Simulation summary

Q: What does HISS+SOC give for monoclinic TiPt2S3Se3 (space group Cm, monoclinic) (in the unit cell of HfPt2S3Se3)?
A: The computed band gap is 1.43 eV.

Task: estimate the sX-LDA result for trigonal Ga4NP3 (space group P3m1, trigonal).
Answer: computed band gap 0.00 eV

Task: estimate the HSE06 hybrid DFT result for monoclinic Tl3CuMn2Cl9 (space group C2/m, monoclinic).
Answer: computed band gap 1.53 eV

Q: What does r2SCAN meta-GGA give for tetragonal YZn3Ga (space group I4mm, tetragonal)?
A: The computed band gap is 0.00 eV.

Task: estimate the MVS result for monoclinic TaNbO5 (space group Cm, monoclinic).
Answer: computed band gap 3.61 eV

Q: What does HSE06 hybrid DFT give for InSbO2F4 (space group P2/c)?
A: The computed band gap is 3.33 eV.

Q: What does HSE06 hybrid DFT give for the random-alloy phase of Zn0.633Mg0.367O (space group P63mc, hexagonal)?
A: The computed band gap is 3.37 eV.

Q: What does GW (G0W0@HSE06) give for monoclinic Sn4S3O3 (space group Cm, monoclinic)?
A: The computed band gap is 1.87 eV.

Q: What does r2SCAN meta-GGA give for tetragonal Zr2GeP3 (space group P-4m2, tetragonal)?
A: The computed band gap is 0.00 eV.

Q: What does TASK give for tetragonal aluminum orthoniobate (AlNbO4) (space group I41md, tetragonal)?
A: The computed band gap is 3.20 eV.

Q: What does DSH give for monoclinic beryllium diphosphide (BeP2) (space group P21/c, monoclinic) (+1% isotropic strain within the (010) plane)?
A: The computed band gap is 1.85 eV.

Q: What does HSE06 hybrid DFT give for monoclinic Tl4Ca3O9 (space group C2/m, monoclinic)?
A: The computed band gap is 1.67 eV.

Q: What does HSE06+D3(BJ) give for monoclinic SbSe2 (space group C2/m, monoclinic)?
A: The computed band gap is 1.11 eV.

Task: estimate the HSE06 hybrid DFT result for rhombohedral K2CdSnBr6 (space group R3, rhombohedral).
Answer: computed band gap 2.51 eV

Task: estimate the HSE06 hybrid DFT result for orthorhombic NaMgN (space group Pnma, orthorhombic).
Answer: computed band gap 1.93 eV

Task: estimate the HSE06 hybrid DFT result for monoclinic SrPbSiS4 (space group P21/m, monoclinic).
Answer: computed band gap 3.30 eV